DFT results

monoclinic In4GaAs5 (space group Cm) by r2SCAN meta-GGA => unit-cell volume 545.5 Å³, number of formula units Z 2